{"compound": "Ti2NbIn", "space_group": "P4/mmm, tetragonal", "method": "r2SCAN", "remark": "metallic, and in good metals electrons carry most of the heat", "electronic thermal conductivity by Wiedemann Franz at 300 K [W/(m K)]": 18, "bulk over shear modulus": 2.06, "longitudinal sound speed [km/s]": 5.08, "transverse sound speed [km/s]": 2.76, "mean sound speed [km/s]": 3.07, "Debye temperature [K]": 347, "minimum lattice thermal conductivity [W/(m K)]": 0.85}
{"compound": "Pd5AgGa", "space_group": "P4/mmm, tetragonal", "method": "r2SCAN", "interband ε2 (3 eV)": 10, "interband ε2 (5 eV)": 5.1}
{"compound": "Fe2Co3", "space_group": "I4/mmm", "method": "r2SCAN", "bulk modulus [GPa]": 202}
{"compound": "VWCN", "space_group": "Pmn21, orthorhombic", "method": "PBEsol", "lowest optical phonon at the zone centre (negative if imaginary) [cm⁻¹]": 174.8}
{"compound": "CaRhAs", "space_group": "I41md, tetragonal", "method": "r2SCAN", "field gradient Vzz (Ca) [×10²¹ V/m²]": 0.78, "field gradient's asymmetry (Ca)": 0.99, "quadrupole coupling size (Ca) [MHz]": 0.772, "highest NQR line (Ca) [MHz]": 0.148, "field gradient Vzz (Rh) [×10²¹ V/m²]": -5.38, "field gradient's asymmetry (Rh)": 0.20}
{"compound": "C13H14N2O3S", "space_group": "P-1, triclinic", "method": "r2SCAN+rVV10", "nearest neighbours (C–S) [Å]": 1.69}
{"compound": "Y2Zr3Zn2", "space_group": "R3m, rhombohedral", "method": "r2SCAN", "permittivity at 633 nm (ε1)": 0.23, "permittivity at 633 nm (ε2)": 26}
{"compound": "Na2Sc2VO6", "space_group": "C2/m, monoclinic", "method": "r2SCAN+U", "electron mass (at 9° from c) [m_e]": 11, "electron mass (at 9° from the normal to the bc plane) [m_e]": 16, "electron mass (along b) [m_e]": 22}
{"compound": "SrMg2CrN4", "space_group": "Pmn21", "system": "holes", "method": "r2SCAN+SOC", "Seebeck coefficient at 600 K (doping 1e+18 per cm³) [μV/K]": 749, "Seebeck coefficient at 600 K (doping 1e+19 per cm³) [μV/K]": 551, "Seebeck coefficient at 600 K (doping 1e+20 per cm³) [μV/K]": 357, "Seebeck coefficient at 600 K (doping 1e+21 per cm³) [μV/K]": 185}
{"compound": "TmRhO3", "space_group": "Pnma", "system": "(121) surface", "method": "r2SCAN+rVV10", "remark": "4f levels left out", "surface ionization energy [eV]": 5.23}
{"compound": "Mo2SnB", "space_group": "R3m, rhombohedral", "method": "PET-OMat-S (machine-learned potential)", "bulk modulus [GPa]": 161}
{"compound": "NiHf(BO3)2", "space_group": "R-3, rhombohedral", "system": "neutral vacant O site", "method": "r2SCAN", "change of the net moment by a vacancy [μB]": 0.00}
{"compound": "Yb2FeC4", "space_group": "Ibam, orthorhombic", "method": "r2SCAN", "plasma frequency [eV]": 1.16, "rms Fermi velocity [×10⁵ m/s]": 0.93, "resistivity times mean free path [×10⁻¹⁶ Ω m²]": 38.6, "lowest plasma frequency [eV]": 0.98, "highest plasma frequency [eV]": 1.26, "resistivity times mean free path along best axis [×10⁻¹⁶ Ω m²]": 33.5}
{"compound": "Cd4SnSe5", "space_group": "R-3m", "method": "r2SCAN", "volume [Å³ per atom]": 23.8}
{"compound": "LiSc2TaN4", "space_group": "Fmm2, orthorhombic", "method": "r2SCAN", "electron density of states mass [m_e]": 0.81, "effective density of conduction states at 300 K [per cm³]": 1.8e+19, "distance to the next conduction band [eV]": 1.56, "hole mass [m_e]": 0.93, "hole density of states mass [m_e]": 2.0, "effective density of valence states at 300 K [per cm³]": 7.2e+19}
{"compound": "Sr2Al6O11", "space_group": "Pnnm, orthorhombic", "system": "Er at the Sr position, Wyckoff site 4g, x = 0.04, y = 0.15, z = 0, growth conditions minimizing the defect's E_form", "method": "r2SCAN with HSE06 band edges", "remark": "further charges may be stable", "formation energy with Fermi level at valence band top (charge +1) [eV]": -2.63, "formation energy with Fermi level at valence band top (charge -1) [eV]": 8.68}
{"compound": "Sr3Fe2O7", "space_group": "I4/mmm, tetragonal", "system": "double counting: following, bands: pbesol, kelvin: 600", "method": "PBEsol+DMFT at 600 K", "magnetic ions' share of the states at the poorer edge of the gap by DMFT, taken as 0 if there is no gap or a wide band sets it [%]": 0.00}
{"compound": "Ca3Y3Sn4", "space_group": "Amm2, orthorhombic", "method": "r2SCAN", "interband ε2 (3 eV)": 12, "interband ε2 (5 eV)": 7.6}
{"compound": "Cr5Ga", "space_group": "Cmmm, orthorhombic", "method": "r2SCAN", "largest atomic moment [μB]": 2.66, "magnetisation [T]": 0.43, "size of the spin polarisation at Fermi level [%]": 31}
{"compound": "Y2AuIn3", "space_group": "Pmm2, orthorhombic", "method": "r2SCAN", "net spin moment (with spin-orbit coupling) [μB per formula unit]": 0.40}
{"compound": "LaZnPO", "space_group": "P4/nmm, tetragonal", "system": "O on the P site", "method": "r2SCAN with HSE06 band edges", "transition level above valence band (+1/-1) [eV]": 1.12, "transition level below conduction band (+1/-1) [eV]": 0.31}
{"compound": "MgAl2Si6O16", "space_group": "P1, triclinic", "method": "r2SCAN", "shear modulus [GPa]": 32.7, "Young's modulus [GPa]": 77.0, "Poisson ratio": 0.18, "density [g/cm³]": 2.42, "hydrostatic bulk modulus [GPa]": 32.7, "universal anisotropy index": 0.99}
{"compound": "LuBiO3", "space_group": "Pnma, orthorhombic", "system": "Ni at the Lu position", "method": "HSE06", "transition level above valence band (0/-1) [eV]": 0.05, "transition level below conduction band (0/-1) [eV]": 3.91, "transition level above valence band (-1/-3) [eV]": 3.22, "transition level below conduction band (-1/-3) [eV]": 0.74}
{"compound": "SrSn2Se3", "space_group": "Immm, orthorhombic", "system": "(103)-oriented surface, SrSn2Se3-terminated, with SrSn2Se3 beneath, from the bulk band edges", "method": "HSE06", "surface electron affinity [eV]": 2.95}